r2SCAN+rVV10 shifted to the HSE06 gap gives C15H12CrN2O2S2 [P-1] an index of refraction at 589 nm along a principal axis tilted 55° from a of 1.85, an index of refraction at 589 nm almost perpendicular to the ab-plane of 2.05 and a n (λ = 589 nm, E at 32° to b) of 2.19.
r2SCAN shifted to the HSE06 gap predicts that RbEuCr₂O₈ [C2/m, No. 12] has a n(589 nm) nearly ⊥ bc of 1.85, a refractive index for 589 nm light polarised parallel to the b-axis of 1.86 and a refractive index (589 nm, 5° from c) of 1.87.
r2SCAN shifted to the HSE06 gap gives Sr₄NF₅ [Immm, No. 71] an index of refraction for a-polarized light (589 nm) of 1.77, a refractive index for 589 nm light polarised parallel to the b-axis of 1.73 and a n (E ∥ c, λ = 589 nm) of 1.76.
r2SCAN shifted to the HSE06 gap gives InRhF₆ [R3̄, No. 148] a refractive index perpendicular to the c axis at 589 nm of 1.66 and a n (E ∥ c, λ = 589 nm) of 1.68.